Computed values

Within r²SCAN, Pt<sub>2</sub>In<sub>3</sub> (space group P-3m1) (-3% strain applied along the [11-20] axis) is found to have a DOS within ~0.2 eV of E<sub>F</sub> of 0.222 states/eV per atom and a uniaxial tensile stress (negative in compression) of -2.891 GPa.
WC-type tantalum carbide ([11-20]–[1-100] shear strain: +1.12%) was studied in r²SCAN, where its DOS within ~0.2 eV of E<sub>F</sub> equals 0.794 states/eV per atom, its avg. Fermi velocity v<sub>F</sub> equals 3.780 10⁵ m/s, its strain energy equals 0.836 meV atom⁻¹ and its stress in shear equals 2.060 GPa.